First-principles data

According to PBEsol, Li4AuCuSb2 (space group R3m) has a volume of the unit cell (hexagonal axes) of 389.5 Å³ and a number of atoms in the cell of 24.
According to MACE-MPA-0 (machine-learned potential), Sr2Ta3O8 (space group C2/m) has a volume of the unit cell (Z = 2) of 377.9 Å³.
At the PET-MAD-S 1.6 (machine-learned potential) level, Ti2Nb3N5 (space group C2/m) shows a volume of the unit cell of 205.1 Å³ and a number of formula units Z of 2.
At the r2SCAN+U+rVV10 level, CsTlCr2Cl6 (space group Cc) shows a volume of the unit cell (40 atoms) of 1028 Å³ and a volume per atom of 25.71 Å³.
At the TPSS level, MgB2GeO6 (space group R-3) shows a volume of the unit cell (hexagonal axes, 30 atoms) of 265.2 Å³.
According to PBE, Al3PAs2 (space group P3m1) has a volume of the unit cell (Z = 1) of 135.5 Å³ and a volume per atom of 22.59 Å³.
According to r2SCAN, HfTa2 (space group I4/mmm) has a volume of the unit cell of 116.8 Å³ and a number of atoms in the cell of 6.
At the PBEsol level, BaMgHg2Al2 (space group P-3m1) shows a volume of the unit cell (6 atoms) of 145.7 Å³.